Computed values

## TiGeO₄ (space group #31)
DFT-r2SCAN results
volume of the conventional unit cell (12 atoms): 118.4 Å³

## Zr₂VC (space group #187)
DFT-HSE06 results
volume of the conventional unit cell: 128.2 Å³
number of atoms in the cell: 8

## InGaAlAs₃ (space group #156)
DFT-PBE results
volume of the conventional unit cell (6 atoms): 154.3 Å³

## RuNi (space group R-3m)
DFT-PBEsol results
volume of the conventional unit cell (hexagonal axes, Z = 3): 72.20 Å³

## ordered W₀.₇₅Mo₀.₂₅Os (space group #25)
DFT-r2SCAN results
volume of the conventional unit cell (8 atoms): 119.5 Å³

## TlCu₃O₂ (space group #3)
DFT-HSE06 results
volume of the conventional unit cell: 199.5 Å³
number of atoms in the cell: 12

## TaNb2CN2 (space group Cm)
DFT-r2SCAN results
volume of the conventional unit cell (12 atoms): 132.4 Å³
volume per atom: 11.03 Å³

## Ca2ScBiO6 (space group Fm-3m)
SevenNet-0 (machine-learned potential) results
volume of the conventional unit cell: 565.0 Å³
number of formula units Z: 4

## Ca₃B₇C₁₃ (space group #25)
DFT-PBEsol results
volume of the conventional unit cell: 262.7 Å³
number of formula units Z: 1

## DyYFe₂O₆ (space group #26)
r2SCAN+U results
volume of the conventional unit cell: 225.4 Å³
number of atoms in the cell: 20
volume per atom: 11.27 Å³

## Ti₃S₂Se₄ (space group #156)
r2SCAN+D3(BJ) results
volume of the conventional unit cell (Z = 1): 188.1 Å³

## GeO2 (space group P63/mmc)
SevenNet-0 (machine-learned potential) results
volume of the conventional unit cell (Z = 4): 255.1 Å³

## BaCaTi2O6 (space group Imm2)
MACE-MPA-0 (machine-learned potential) results
volume of the conventional unit cell: 256.0 Å³
number of formula units Z: 2

## Ga₅AlP₄As₂ (space group #8)
PET-OMat-S (machine-learned potential) results
volume of the conventional unit cell: 522.5 Å³
number of formula units Z: 2

## NbCuCo4 (space group F-43m)
r2SCAN+rVV10 results
volume of the conventional unit cell (Z = 4): 288.7 Å³

## TbSe₂ (terbium diselenide) (space group #14)
DFT-r2SCAN results
volume of the conventional unit cell (12 atoms): 279.6 Å³

## TlLaI (space group #166)
HSE06+D3 results
volume of the conventional unit cell (hexagonal axes, 18 atoms): 629.3 Å³

## RuSi₄P₄ (space group #1)
r2SCAN+rVV10 results
volume of the conventional unit cell (9 atoms): 150.5 Å³
volume per atom: 16.72 Å³

## Co₂IrPd₂Si₅ (space group #99)
MACE-MPA-0 (machine-learned potential) results
remark: doubtful: it relaxed to a cell whose proportions differ from the given one's by over 8%
volume of the conventional unit cell (10 atoms): 125.2 Å³